Computed values

r²SCAN predicts that TiCoAs in Pnma has a cell volume of 159.4 Å³, a number of atoms in the cell of 12 and a volume per atom of 13.28 Å³.
DFT-LDA gives orthorhombic In4NAs3 in Amm2 a volume of the unit cell (Z = 2) of 379.3 Å³.
PBE+D3(BJ) gives monoclinic SnGeSe4 in C2/m a unit-cell volume of 287.2 Å³, a number of formula units Z of 2 and a volume per atom of 23.93 Å³.
r²SCAN predicts that trigonal WBe2C2 in P-3m1 has a unit cell volume of 40.95 Å³ and a number of formula units Z of 1.